First-principles data

r2SCAN gives Hf5Si3N (space group P63/mcm, No. 193) a colour CIELAB (L*) of 74, a colour CIELAB (a*) of 0.00, a colour CIELAB (b*) of 0.00 and a colour CIELAB (C*) of 0.00.
r2SCAN gives Y2RhGa8 (space group P4/mmm, No. 123) an elastic constant (C11) of 163 GPa, an elastic constant (C12) of 37.9 GPa, an elastic constant (C13) of 52.6 GPa, an elastic constant (C33) of 160 GPa, an elastic constant (C44) of 48.4 GPa and an elastic constant (C66) of 38.5 GPa.
r2SCAN gives Nb6Al7 (space group R-3m, No. 166) a plasma frequency of 3.44 eV, a rms Fermi velocity of 3.28 ×10⁵ m/s, a resistivity times mean free path of 14.8 ×10⁻¹⁶ Ω m², a lowest plasma frequency of 3.26 eV, a highest plasma frequency of 3.53 eV and a resistivity times mean free path along best axis of 14.2 ×10⁻¹⁶ Ω m².
r2SCAN predicts that RbNbMoO6 (space group P3, No. 143) has an electron density of states mass of 18 m_e, an effective density of conduction states at 300 K of 2e+21 per cm³, a distance to the next conduction band of 0.12 eV, a hole mass of 7.4 m_e, a hole density of states mass of 7.9 m_e and an effective density of valence states at 300 K of 5.6e+20 per cm³.
r2SCAN+rVV10 gives the Mo(110) (Im-3m)/Ni5Ge3(110) (C2) interface a work of separation of 4.09 J/m², a shortest distance across of 2.42 Å and a contact potential of -0.0368 eV.
r2SCAN with HSE06 band edges gives a native copper interstitial (Cu_i) in chalcopyrite copper gallium diselenide (space group I-42d, No. 122) (defect formation energy minimized over growth conditions) a formation energy with Fermi level in mid gap of 1.41 eV.
r2SCAN gives Zr4Fe4Si7 (space group I4/mmm) a colour CIELAB (L*) of 75, a colour CIELAB (a*) of 3, a colour CIELAB (b*) of 0.00 and a colour CIELAB (C*) of 3.
r2SCAN predicts that Al3GaN3P (space group Cm) (remark: doubtful) has a hole mass (harmonic mean over directions) of 0.418 m_e.
r2SCAN predicts that chalcopyrite zinc tin phosphide (space group I-42d, No. 122) has a powder d of 70.7 pm/V, a largest d with pump and harmonic polarised alike of 96.6 pm/V and a Miller ratio of 0.081 pm/V.
r2SCAN predicts that TaWCo6 (space group P-6m2, No. 187) has a states at the Fermi level per eV per atom of its element (Ta 5d) of 0.24, a states at the Fermi level per eV per atom of its element (W 5d) of 0.37 and a states at the Fermi level per eV per atom of its element (Co 3d) of 0.52.
r2SCAN+rVV10 with HSE06 band edges gives I-42d AgAlSe2(110) on Fd-3m Si(111) a valence offset (film less substrate) of -1.23 eV.
r2SCAN, from the optical spectrum predicts that Mg3TiNi2 (space group Fd-3m) has a plasma energy of the free electrons of 2.67 eV.
r2SCAN gives a (100)-oriented surface of cesium ozonide (CsO3) (space group P21/c, No. 14) (11.6-Å-thick slab) a surface ionization energy of 3.86 eV.
r2SCANh gives Ca2RhVO6 (space group P21/c, No. 14) an energy of formation of -2.53 eV/atom.
r2SCAN+rVV10 predicts that I4/mmm Bi2O2Se(103) on C2 BaTi2O5(001) has a work of separation of 0.804 J/m², a shortest distance across of 2.18 Å and an interface dipole of 1.05 eV.
r2SCAN gives a (210)-oriented surface of CsCl-type CoBe a work function of 4.45 eV.